Simulation summary

AFQMC on cohesion (against r2SCAN) predicts that HgAl₂Sb₂O₇ [R32, #155] has a correction by AFQMC to the cohesive energy of 0.01 eV per atom.